Calculated properties

- TaInSe2 [P-6m2]: GGA-PBEsol cell volume 92.02 Å³, number of formula units Z 1, volume per atom 23.01 Å³
- YMnBi2 [P4/nmm]: r²SCAN cell volume (Z = 2) 211.0 Å³
- SnSi6C7 [R3m]: GFN1-xTB (tight binding) cell volume (hexagonal axes, Z = 3) 484.9 Å³
- ordered AlP0.5As0.5 [R3m]: PET-MAD-S 1.6 (machine-learned potential) cell volume (hexagonal axes) 260.4 Å³, number of atoms in the cell 12, volume per atom 21.70 Å³
- lithium hexafluorovanadate(III) (Li3VF6) [C2/c]: r2SCAN+U cell volume (Z = 12) 1225 Å³
- rubidium hydroxide (RbOH) [P21/c]: GGA-PBE cell volume 200.6 Å³, number of formula units Z 4
- zinc-blende boron phosphide: PET-OMAD-S (machine-learned potential) cell volume (Z = 4) 92.28 Å³
- PtIn4 [Im-3m]: GGA-PBEsol (remark: doubtful) cell volume (Z = 2) 247.6 Å³
- YAu6In [C2/m]: r²SCAN cell volume 305.6 Å³, number of atoms in the cell 16
- Ba3Th2NpN6 [C2/m]: r²SCAN cell volume 455.5 Å³, number of atoms in the cell 24
- LiTiMoS4 [Imma]: r²SCAN cell volume (28 atoms) 528.6 Å³
- Ge6SiC [P3m1]: r2SCAN+rVV10 cell volume 156.5 Å³, number of atoms in the cell 8, volume per atom 19.56 Å³
- low quartz (silica): GGA-PBEsol cell volume 116.1 Å³, number of atoms in the cell 9
- NiGe4 [P4/nbm]: GGA-PBEsol cell volume (Z = 2) 163.8 Å³
- cerussite (lead carbonate) [Pnma]: r2SCAN+rVV10 cell volume 264.6 Å³, number of atoms in the cell 20
- Li5Ir2Ga2 [P-3m1]: r²SCAN cell volume 129.5 Å³, number of formula units Z 1
- Cd3Hg2ZnTe6 [Cm]: Stillinger-Weber (force field) cell volume (Z = 2) 789.2 Å³
- Ca4CdHg3Ge4 [I-42m]: PET-OMat-S (machine-learned potential) cell volume 590.0 Å³, number of formula units Z 2
- Ba5Se4Te [I4/m]: GGA-PBEsol cell volume 729.0 Å³, number of formula units Z 2
- PtAg [P-6m2]: WC cell volume 31.57 Å³, number of atoms in the cell 2
- RbScSn2O6 [C2/m]: r²SCAN cell volume (40 atoms) 606.0 Å³
- Nb2W2C3 [C2/m]: r²SCAN cell volume (Z = 2) 166.2 Å³
- Cs3O4F [I4/mmm]: r²SCAN cell volume 388.0 Å³, number of formula units Z 2, volume per atom 24.25 Å³
- CsB3H [I4/mmm]: r2SCAN+rVV10 cell volume (Z = 4) 295.0 Å³
- In2Ga3AlSb6 [P3m1]: r²SCAN cell volume 372.3 Å³, number of atoms in the cell 12
- Er2Ni3In5 [Cmc21]: r²SCAN cell volume (Z = 4) 776.8 Å³
- CsMg2Si2 [I4/mmm]: r²SCAN cell volume 255.2 Å³, number of formula units Z 2
- BeGa2Te4 [I-4]: HSE cell volume 401.4 Å³, number of atoms in the cell 14
- AgAuSn8 [C222]: GGA-PBEsol cell volume (20 atoms) 497.6 Å³
- MoWTi2Si4 [Pmm2]: GGA-PBEsol cell volume 116.4 Å³, number of formula units Z 1
- FeAs4 [C2221]: r²SCAN cell volume 350.6 Å³, number of formula units Z 4
- AlB3N4 [C2/m]: rVV10 cell volume (32 atoms) 298.2 Å³